CaOCl in C2/m, monoclinic | r2SCAN+rVV10 (remark: doubtful) | average electron effective mass 1.29 m0
Ag4SiSe4 in Cm | HISS | average electron effective mass 0.23 m0
CsInBr3 in Imm2 | SG4 | average electron effective mass 1.21 m0
ordered BeSn0.5Si0.5SbAs in P1, triclinic | MS1 | average electron effective mass 0.28 m0
InTl2Br5 in I4mm, tetragonal | r2SCAN+rVV10 | average electron effective mass 0.54 m0
LiC2N2Br in C2/m, monoclinic | r2SCAN | average electron effective mass 1.70 m0
Co2O3 (cobalt(III) oxide) in Pbca, orthorhombic | r2SCAN+U | average electron effective mass 2.60 m0
LiK2GeCl5 in Cmc2_1, orthorhombic | r2SCAN+rVV10 | average electron effective mass 2.20 m0
InKRb2F6 in Fm-3m, cubic | r2SCAN | average electron effective mass 0.56 m0
YScIn2N4 in P4mm | PBEsol | average electron effective mass 0.28 m0
ordered Hf0.5Zr0.5SiC2 in P3m1, trigonal | PBEsol (remark: doubtful) | average electron effective mass 0.65 m0
ordered Al0.75Ga0.25P0.25As0.5Sb0.25 in P1, triclinic | r2SCAN (remark: doubtful) | average electron effective mass 0.23 m0
IrAsS4 in C2/m, monoclinic | r2SCAN+rVV10 | average electron effective mass 0.25 m0
LiCd2GaS4 in I-4, +3% biaxial strain in the (001) plane | PBEsol+D3(BJ) | average electron effective mass 0.20 m0
UIn2NaI6 in R3, rhombohedral | r2SCAN+U | average electron effective mass 2.40 m0
Y2Cd3O6 in R3m, rhombohedral | PBEsol | average electron effective mass 0.23 m0